First-principles data

- BaHf₂O₅ in C2/m, no. 12, Hf on the Ba site (HfBa), site 4i at 0.15 0 0.5: hybrid DFT (HSE06) (remark: further charges may be stable) charge-state transition level (+/2+) referenced to the VBM 4.49 eV, charge-state transition level (+/2+) under the CBM 0.62 eV
- Nb₃MoCo₂ in Fmm2, no. 42: DFT (r2SCAN) electric field gradient Vzz at Mo -2.44 ×10²¹ V/m², Mo-site field-gradient asymmetry parameter 0.63, abs(CQ) for Mo 1.30 MHz, Mo NQR frequency ν_NQR (highest line) 0.366 MHz, electric field gradient Vzz at Co 1.17 ×10²¹ V/m², Co-site field-gradient asymmetry parameter 0.76
- TmBi₂O₄Br in P4/mmm, no. 123: DFT (r2SCAN) (remark: 4f levels left out) formation energy relative to the convex hull 0.0 meV per atom, ρ_calc 8.87 g/cm^3, DFT+SOC formation energy -2.113 eV/atom
- SiSeS in C2/m, no. 12: hybrid DFT (HSE06) calculated band gap Eg 3.15 eV
- Zn₂Pb₂Bi₃As in C2, no. 5: DFT (LDA) E_f 0.10 eV/atom
- Pd₈Si₂Te in C2/m, no. 12: DFT (r2SCAN) occupation n_5p per Te atom 4.0, tellurium 5p band centre (filled states only, Fermi level at zero) -4.82 eV
- Zr₂VIn₃ in R-3m, no. 166, on the lattice of Zr2VAl3: PET-OMat-S (machine-learned potential) min. optical phonon freq. at Γ (imag. as negative) 30.99 cm-1
- (010) BaCu₂P₄ surface in Fddd, no. 70, 2 P termination above BaCu₂: DFT (r2SCAN) work function Φ 3.63 eV